Simulation summary

formula  space group  method  calculated smallest direct gap [eV]
CaHN  Pnma, no. 62  revM06  5.226